Calculated properties

| crystal | space group | theory | result |
|---|---|---|---|
| monoclinic VCr2Te4 | #8 | r2SCAN | mean Bader basin volume V_Bader of Cr 12.8 Å³; mean Bader basin volume V_Bader of V 12.5 Å³; mean Bader basin volume V_Bader of Te 34.1 Å³ |
| cubic CrAsS | #198 | r2SCAN | mean Bader basin volume V_Bader of Cr 10.9 Å³; mean Bader basin volume V_Bader of As 21.2 Å³; mean Bader basin volume V_Bader of S 20.7 Å³ |
| monoclinic La4SiPS2 | #10 | r2SCAN+rVV10 | mean Bader basin volume V_Bader of La 22.9 Å³; mean Bader basin volume V_Bader of Si 34.4 Å³; mean Bader basin volume V_Bader of P 32.3 Å³; mean Bader basin volume V_Bader of S 30.0 Å³ |
| tetragonal Ag2YbSi2 | #139 | r2SCAN | mean Bader basin volume V_Bader of Yb 16.4 Å³; mean Bader basin volume V_Bader of Ag 19.2 Å³; mean Bader basin volume V_Bader of Si 18.9 Å³ |
| full-Heusler GaTaFe2 | - | r2SCAN | mean Bader basin volume V_Bader of Fe 12.8 Å³; mean Bader basin volume V_Bader of Ta 14.3 Å³; mean Bader basin volume V_Bader of Ga 13.3 Å³ |
| orthorhombic CdHg2TeSe2 | #36 | r2SCAN+rVV10 | mean Bader basin volume V_Bader of Hg 28.0 Å³; mean Bader basin volume V_Bader of Cd 23.2 Å³; mean Bader basin volume V_Bader of Te 41.1 Å³; mean Bader basin volume V_Bader of Se 32.0 Å³ |
| monoclinic C14H13N3O3S | #4 | r2SCAN+rVV10 | mean Bader basin volume V_Bader of C 10.5 Å³; mean Bader basin volume V_Bader of H 5.3 Å³; mean Bader basin volume V_Bader of O 17.4 Å³; mean Bader basin volume V_Bader of N 15.8 Å³; mean Bader basin volume V_Bader of S 5.5 Å³ |
| monoclinic CoYSrO4 | #5 | r2SCAN+U | mean Bader basin volume V_Bader of Sr 15.0 Å³; mean Bader basin volume V_Bader of Y 12.7 Å³; mean Bader basin volume V_Bader of Co 7.0 Å³; mean Bader basin volume V_Bader of O 12.2 Å³ |
| tetragonal NbRh3Sr8O16 | #121 | r2SCAN | mean Bader basin volume V_Bader of Sr 16.5 Å³; mean Bader basin volume V_Bader of Rh 10.7 Å³; mean Bader basin volume V_Bader of Nb 8.6 Å³; mean Bader basin volume V_Bader of O 13.5 Å³ |
| ScTi3Cu2 | P4mm | r2SCAN | mean Bader basin volume V_Bader of Sc 13.0 Å³; mean Bader basin volume V_Bader of Ti 14.8 Å³; mean Bader basin volume V_Bader of Cu 19.3 Å³ |
| orthorhombic La2LiFrO4 | #63 | r2SCAN | mean Bader basin volume V_Bader of Fr 35.4 Å³; mean Bader basin volume V_Bader of Li 3.1 Å³; mean Bader basin volume V_Bader of La 19.7 Å³; mean Bader basin volume V_Bader of O 16.7 Å³ |
| cubic Co2MnV | #225 | r2SCAN | mean Bader basin volume V_Bader of V 9.8 Å³; mean Bader basin volume V_Bader of Mn 11.0 Å³; mean Bader basin volume V_Bader of Co 13.3 Å³ |